Ba₂Sb (barium antimonide) (I4/mmm)
functional: r2SCAN+rVV10
atomic volume: 43 Å³ per atom

CsYGeBr₆ (P312)
functional: r2SCAN+rVV10 shifted to the HSE06 gap
direct absorption onset at α = 1 μm⁻¹: 4.45 eV
calculated absorption onset relative to the band gap: 0.02 eV
direct absorption onset at α = 10 μm⁻¹: 4.49 eV
direct absorption coefficient at 589 nm: 0.00 per μm
maximum theoretical PV efficiency for a 0.5-micrometer-thick absorber (direct absorption only): 0.0 %

tetragonal Sn(110) on a CrSi2-type NbGe₂(0001) substrate
functional: r2SCAN+rVV10
ideal work of separation: 1.95 J/m2
minimum interfacial distance: 2.71 Å
contact potential difference: 0.0879 eV

Nb-Cr-Ni compound NbCrNi (Amm2)
functional: DFT (r2SCAN)
saturation magnetization: 0.14 T
spin polarization P at the Fermi energy: 16 %

monoclinic GdNbO₄, (010) surface plane, outermost layer 2 O, subsurface Gd
functional: DFT (r2SCAN)
isotropic part of the surface stress tensor (positive for tension): 1.2 N/m

NbOCl₃ (P-42₁m), hole-type charge carriers
functional: r2SCAN + SOC
remark: The holes are so heavy that they may hop rather than move in bands, which the calculation assumes
(PF/τ)_max (300 K): 12 ×10¹⁰ W/(m K² s)

CsMg₄PAs₂ (P4/mmm), +2% equibiaxial strain in (100)
functional: DFT-PBEsol
min. optical phonon freq. at Γ (imag. as negative): 33.54 cm-1

Zn₃CdGe₄As₆Sb₂ (P1)
functional: DFT (r2SCAN)
atomic volume: 25 Å³ per atom